Simulation summary

hexagonal La3Pt2NiIn3 (10-10) (P-62m), 19.7 Å slab | OFR2 (remark: doubtful: it includes the strain energy of another functional's geometry) | γ_surf 1.2 J m-2
double perovskite Cs2TlAgCl6 (211) | r2SCAN+rVV10 | γ_surf 0.4 J m-2
tetragonal PbSn4Te5 (114) (I4/mmm) | r2SCAN+rVV10 | γ_surf 0.4 J m-2
orthorhombic Ca3MnN3 (001) (Cmcm), top layer Ca3MnN3, then Ca3MnN3 | r2SCAN | γ_surf 1.0 J m-2
tetragonal MgY2Ga2 (100) (P4/mbm), 3.7 Å slab | PBEsol | γ_surf 1.4 J m-2
tetragonal Sr3Cu2Sc2O5S2 (105) (I4/mmm) | r2SCAN (remark: perhaps lowered by a distortion) | γ_surf 0.8 J m-2
cubic Ta3Sb (221) (Pm-3n) | r2SCAN | γ_surf 2.1 J m-2
Ti6In2O (P-3m1), (10-10) surface, 20.3 Å film | LDA (remark: doubtful: it includes the strain energy of another functional's geometry) | γ_surf 1.9 J m-2
Hg4Po3Te (P3121), (10-10) surface, another cut | r2SCAN+rVV10 | γ_surf 0.4 J m-2
cubic TlCl (111) (Pm-3m) | r2SCAN | γ_surf 0.2 J m-2
monoclinic Au3SnP7 (010) (P21/m), top layer half a plane of AuSnP, then Au | r2SCAN | γ_surf 0.7 J m-2
tetragonal Ni2AuSn (101) (I4/mmm), 13.2 Å slab | vdW-DF3-opt1 (remark: doubtful: it includes the strain energy of another functional's geometry) | γ_surf 1.3 J m-2
orthorhombic NbSn (001) (Cmcm), 11.1 Å slab | r2SCAN+SOC (remark: doubtful: it includes the strain energy of another functional's geometry) | γ_surf 2.0 J m-2
cubic MgZrZn2 (110) (Fm-3m), 11.5 Å slab | r2SCAN | γ_surf 1.3 J m-2
monoclinic NiCu4Al5 (001) (C2/m), non-spin-polarized | r2SCAN | γ_surf 1.6 J m-2
monoclinic BiIn3S6 (010) (P21/m), 5.8 Å slab | LDA (remark: doubtful: it includes the strain energy of another functional's geometry) | γ_surf 0.7 J m-2
FeCo2Al3 (P4/mmm), (100) surface, ending in half a plane of Al over FeCo2 | r2SCAN | γ_surf 2.9 J m-2
BaLaNb2O3N3 (Pmc21), (011) surface | r2SCAN (remark: may be polar) | γ_surf 1.4 J m-2
Zn3Al2S6 (R3), (11-20) surface | r2SCAN | γ_surf 0.6 J m-2
triclinic AlGe (11-1) (P-1) | r2SCAN (remark: perhaps lowered by a distortion) | γ_surf 0.6 J m-2
Ta2Al (I41/amd), (001) surface, 6.5 Å film | rev-vdW-DF2 (remark: doubtful: it includes the strain energy of another functional's geometry) | γ_surf 2.3 J m-2
monoclinic ordered MgHf0.5Zr1.5N3 (010) (C2/m), 4.8 Å slab | SevenNet-0 (machine-learned potential) | γ_surf 1.9 J m-2
monoclinic CsCaMnCl6 (100) (C2), 6.9 Å slab | LDA (remark: doubtful: it includes the strain energy of another functional's geometry) | γ_surf 0.2 J m-2
BaPd2Al5 (Immm), (010) surface, 14.6 Å film | PBEsol | γ_surf 1.3 J m-2